Calculated properties

Task: estimate the DFT (r2SCAN) result for Rb2Bi2Ga2O7 [P-3m1, no. 164].
Answer: unit cell volume (Z = 1) 254.5 Å³

Task: estimate the DFT (LDA) result for Y2ScAg3O6 [C2/m, no. 12].
Answer: cell volume 355.5 Å³ and number of formula units Z 2

Task: estimate the hybrid DFT (HSE06) result for MgZnHg2STe3 [Pm, no. 6].
Answer: conventional cell volume 244.7 Å³, number of formula units Z 1 and volume per atom 30.59 Å³

Q: What does DFT (r2SCAN) give for MnAlPb [Pnma, no. 62]?
A: The volume of the conventional unit cell (Z = 4) is 249.0 Å³.

Task: estimate the hybrid DFT (HSE06) result for KLaS2 [R-3m, no. 166].
Answer: unit cell volume (hexagonal axes) 350.0 Å³ and number of atoms in the cell 12

Q: What does r2SCAN+D4 give for Sb5Te [C2/m]?
A: The volume of the unit cell (24 atoms) is 769.0 Å³.

Task: estimate the optPBE-vdW result for BeO [Fm-3m].
Answer: unit cell volume 49.02 Å³, number of atoms in the cell 8 and volume per atom 6.127 Å³

Q: What does DFT (r2SCAN) give for cubic SrSnO3?
A: The unit cell volume is 67.28 Å³ and the number of formula units Z is 1.

Task: estimate the MACE-MPA-0 (machine-learned potential) result for NaIrSSe [R3m, no. 160].
Answer: cell volume V (hexagonal axes, Z = 3) 284.7 Å³ and volume per atom 23.72 Å³

Task: estimate the vdW-DF2 result for Ti3O [R-3c, no. 167].
Answer: unit cell volume (hexagonal axes) 345.7 Å³ and number of atoms in the cell 24

Q: What does DFT (r2SCAN) give for SbO2F [C2/c]?
A: The cell volume is 201.3 Å³ and the number of formula units Z is 4.

Task: estimate the DFT-PBEsol result for KTlPb2Br6 [R3, no. 146].
Answer: cell volume (hexagonal axes, Z = 3) 1120 Å³

Task: estimate the DFT (r2SCAN) result for Ba3SnTe4 [Pmm2].
Answer: cell volume 336.7 Å³ and number of atoms in the cell 8

Q: What does DFT (r2SCAN) give for Pd8AgGa2 [C2/m, no. 12]?
A: The unit-cell volume is 329.5 Å³, the number of atoms in the cell is 22 and the volume per atom is 14.98 Å³.

Q: What does BEEF-vdW give for NaLiO [Cmmm]?
A: The volume of the conventional unit cell (Z = 4) is 156.6 Å³.

Q: What does r2SCAN+rVV10 give for WFeBi2 [Pm]?
A: The unit-cell volume (80 atoms) is 1910 Å³.

Task: estimate the DFT-PBEsol result for Sc2Au2SnGe [P-4m2].
Answer: unit cell volume 125.7 Å³ and number of formula units Z 1

Task: estimate the DFT-PBEsol result for NbW2Mo4 [C2/m, no. 12].
Answer: unit cell volume 220.1 Å³ and number of atoms in the cell 14

Q: What does SevenNet-0 (machine-learned potential) give for SrRh2O6 [P-31m, no. 162]?
A: The volume of the unit cell (9 atoms) is 128.3 Å³.

Q: What does DFT-PBE give for MgSiO3 [Ibam, no. 72]?
A: The unit cell volume (Z = 8) is 573.0 Å³.

Task: estimate the DFT (r2SCAN) result for perovskite BaZrS3 [Pnma, no. 62].
Answer: unit cell volume (Z = 4) 495.4 Å³

Task: estimate the DFT (r2SCAN) result for Sc4Si2N [I4/mmm, no. 139].
Answer: conventional cell volume 254.0 Å³ and number of formula units Z 2

Task: estimate the DFT (r2SCAN) result for MnAlSi [P4/nmm].
Answer: volume of the unit cell (Z = 2) 83.58 Å³

Task: estimate the DFT (r2SCAN) result for In3BS3 [P2_1/m, no. 11].
Answer: unit cell volume 376.7 Å³ and number of atoms in the cell 14